Calculated properties

monoclinic VHf2NaF11 (space group C2/m) by r²SCAN+U -> largest spin moment within a sphere 2.28 μB